DFT results

At the r2SCAN level, Na2TiOS2 (P21/c) shows a bulk modulus of 32 GPa.

According to r2SCAN, Sr5Mg4Ag (P4/mmm) has a bulk modulus of 22 GPa.

At the r2SCAN+rVV10 level, Ag2MgSnSe4 (I-42m) shows a bulk modulus of 52 GPa.

According to r2SCAN, NiAgIn4 (P4/mmm) has a bulk modulus of 73 GPa.